DFT results

PBEsol+DMFT gives the (001) surface of CaCrO3 (Pnma) (5.2 Å film) (remark: not the ground state) a largest long-lived d-shell local moment in the paramagnetic state of 1.879 Bohr magnetons and a largest equal-time local magnetic moment of any d shell of 2.293 Bohr magnetons.